DFT results

A15 V3Ge (Pm-3n)
functional: PET-OMat-S (machine-learned potential)
volume of the conventional unit cell (Z = 2): 108.1 Å³

Fe2GeO5 (Cmcm)
functional: SevenNet-l3i5 (machine-learned potential)
conventional cell volume (32 atoms): 368.6 Å³

titanium nitride (TiN)
functional: CHGNet 0.3.0 (machine-learned potential)
cell volume V (8 atoms): 76.63 Å³

cubic perovskite SnBaO3
functional: r²SCAN0
unit cell volume: 68.95 Å³
number of atoms in the cell: 5

ceria (CeO2) (Fm-3m)
functional: DFT-PBEsol
cell volume V (Z = 4): 157.3 Å³

K3NdHo2S6 (C2/m)
functional: r²SCAN+rVV10
volume of the unit cell (24 atoms): 621.4 Å³

titanium tin oxide (Ti3SnO8) (P2)
functional: rigid-ion Morse (force field)
unit-cell volume: 129.1 Å³
number of atoms in the cell: 12

In4HgAs4O (R3m)
functional: HISS
volume of the conventional unit cell (hexagonal axes, 30 atoms): 775.8 Å³

K3NaN4Br2 (Cm)
functional: optB88-vdW
conventional cell volume: 466.2 Å³
number of formula units Z: 2

LiYH4 (I41/a)
functional: DFT (r2SCAN)
unit cell volume: 261.4 Å³
number of formula units Z: 4
volume per atom: 10.89 Å³

KAu3Zn2 (P6/mmm)
functional: DFT (r2SCAN)
volume of the conventional unit cell: 123.7 Å³
number of atoms in the cell: 6

intermetallic YCd2Sn (P4/mmm)
functional: DFT (r2SCAN)
volume of the unit cell (4 atoms): 95.04 Å³

PdV2AsTe (P21/m)
functional: DFT (r2SCAN)
unit cell volume: 182.6 Å³
number of formula units Z: 2
volume per atom: 18.26 Å³

Cd5MgSe3Te3 (P3m1)
functional: r²SCAN+SOC
unit-cell volume (12 atoms): 379.2 Å³

strontium aluminum oxide (Sr3AlO) (Pm-3m)
functional: SevenNet-0 (machine-learned potential)
cell volume V (Z = 1): 140.1 Å³

AlIn2AsSb2 (P3m1)
functional: MACE-MPA-0 (machine-learned potential)
unit cell volume (Z = 1): 189.4 Å³